Calculations on MnAgZn2 (Fm-3m) with r2SCAN yield a total magnetic moment of 4.0 μB per formula unit.

With r2SCAN, we obtain for YHSe (P4/nmm, No. 129) a total magnetic moment of 0.00 μB per formula unit.

Calculations on Ce3ZnS6 (Cmc21, No. 36) with r2SCAN yield a total magnetic moment of 2.0 μB per formula unit.

Calculations on InSbO3 (Pnma, No. 62) with r2SCAN+rVV10 yield a total magnetic moment of 0.00 μB per formula unit.

With r2SCAN, we obtain for orthorhombic Bi2Se3 (Pnma, No. 62) a total magnetic moment of 0.00 μB per formula unit.

Calculations on CuF3 (Im-3, No. 204) with r2SCAN yield a total magnetic moment of 0.00 μB per formula unit.

With r2SCAN, we obtain for Zn2TcO4 (C2221) a total magnetic moment of 0.00 μB per formula unit.

With r2SCAN+U, we obtain for CrVO4-type TiPO4 (Cmcm, No. 63) a total magnetic moment of 0.00 μB per formula unit.

With r2SCAN+U, we obtain for Ti11O18 (P1, No. 1) a total magnetic moment of 0.00 μB per formula unit.

Calculations on Na2CrH2F8 (C2/m, No. 12) with r2SCAN+U (remark: the magnetic order is undecided) yield a total magnetic moment of 2.00 μB per formula unit.

Calculations on Ba6Ni5O15 (R32, No. 155) with vdW-DF2 yield a total magnetic moment of 2.00 μB per formula unit.

Calculations on FeCoPtNi (P4mm) with LDA (remark: another spin order may be lower) yield a total magnetic moment of 5.47 μB per formula unit.

With r2SCAN+rVV10, we obtain for cinnabar-type HgO a total magnetic moment of 0.00 μB per formula unit.

With r2SCAN, we obtain for LiMgZr (P4/nmm, No. 129) a total magnetic moment of 0.00 μB per formula unit.

Calculations on FeCo5Ge2 (I4/mmm, No. 139) with r2SCAN (remark: another spin order may be lower) yield a total magnetic moment of 11.02 μB per formula unit.

With r2SCAN, we obtain for Hf2TiO6 (P42/mnm, No. 136) a total magnetic moment of 0.00 μB per formula unit.

With PBE, we obtain for K2S2O7 (C2, No. 5) a total magnetic moment of 0.00 μB per formula unit.

With HISS, we obtain for TaCo2Ni (I-4m2) a total magnetic moment of 2.69 μB per formula unit.

With HISS, we obtain for Mn4Bi3 (C2/m, No. 12) (remark: another spin order may be lower) a total magnetic moment of 16.14 μB per formula unit.

With rev-vdW-DF2, we obtain for SrS3 (Aea2, No. 41) a total magnetic moment of 0.00 μB per formula unit.

Calculations on Mg2CoO4 (Fd-3m) with r2SCAN+U yield a total magnetic moment of 0.00 μB per formula unit.

With r2SCAN, we obtain for WGaSi (P3212, No. 153) a total magnetic moment of 0.00 μB per formula unit.

With r2SCAN, we obtain for HfTeO5 (P21/c, No. 14) a total magnetic moment of 0.00 μB per formula unit.

Calculations on Ge3As2Se6 (R-3m, No. 166) with vdW-DF-cx yield a total magnetic moment of 0.00 μB per formula unit.

With r2SCAN, we obtain for Cd2(CO3)(SeO3) (P21/m) a total magnetic moment of 0.00 μB per formula unit.

With r2SCAN+U, we obtain for KMnPuCl6 (P-31c, No. 163) a total magnetic moment of 0.00 μB per formula unit.

With PBEsol, we obtain for MgTaCo4Ga2 (P4/mmm, No. 123) (remark: another spin order may be lower) a total magnetic moment of 1.11 μB per formula unit.

With r2SCAN+rVV10, we obtain for BaBiO2Cl (Cmmm, No. 65) a total magnetic moment of 0.00 μB per formula unit.

With HSE06, we obtain for TlMg5RhSn11O30 (Cm, No. 8) a total magnetic moment of 0.00 μB per formula unit.

With r2SCAN, we obtain for LaCuAs2 (I4/mmm, No. 139) a total magnetic moment of 0.00 μB per formula unit.

Calculations on ScH (Fm-3m, No. 225) with r2SCAN yield a total magnetic moment of 0.23 μB per formula unit.

Calculations on Tl2S (P-3m1) with HSE06+D3 yield a total magnetic moment of 0.00 μB per formula unit.